AgBaLaSTe2 (space group Cmcm), T = 300 K by r²SCAN+rVV10 → lattice thermal conductivity κL of an individual 100 nm crystallite along the a axis 1.7 W m⁻¹ K⁻¹, grain-interior phonon thermal conductivity parallel to b at 100 nm grain size 1.0 W m⁻¹ K⁻¹, κL ∥ c (within one 100 nm grain) 1.5 W m⁻¹ K⁻¹
CrB-type NiPr by r²SCAN → imaginary part of the interband dielectric function at 3 eV 14, imaginary part of the interband dielectric function at 5 eV 6.1
K2RuBr2F4 (space group C2/m) by r²SCAN → electron density-of-states effective mass 6.5 mₑ, effective density of states at the conduction band edge at 300 K 4.2e+20 cm^-3, spacing of the two lowest conduction bands in the spin channel of the CBM 0.28 eV, opposite-spin CB edge relative to the overall CB minimum 1.06 eV, effective hole mass 3.5 mₑ, mh* (DOS) 2.5 mₑ
CuNi2Y3 (space group P4/mmm) by r²SCAN → imaginary part of the interband dielectric function at 3 eV 8.3, imaginary part of the interband dielectric function at 5 eV 12
ZnMoO4 (space group P-1) by PBEsol → clamped-ion dielectric permittivity ε(∞) 3.81
PaPuGa6 (space group P-6m2) by r²SCAN → Pu 5f orbital occupancy per atom 5.4, occupied Pu 5f band center relative to the Fermi level -0.86 eV, Ga 4s orbital occupancy per atom 1.0, occupied Ga 4s band center relative to the Fermi level -6.05 eV, Ga 4p orbital occupancy per atom 1.8, occupied Ga 4p band center relative to the Fermi level -3.22 eV
Ag2Al2MgSr (space group P-3m1) by r²SCAN → 450 nm reflectance 64 %, 550 nm reflectance 52 %, 633 nm reflectance 58 %, 650 nm reflectance 61 %
Ag$_{2}$InGaSe$_{4}$ (space group I$\bar{4}$), Ag-site Er, site 2a at 0 0 0, in the growth that favours it most by r²SCAN+rVV10 with HSE06 band edges (remark: further charges may be stable) → defect formation energy of the +2 charge state for EF at the valence band edge 0.31 eV, defect formation energy of the +1 charge state for EF at the valence band edge 1.45 eV, defect formation energy of the 0 charge state for EF at the valence band edge 2.62 eV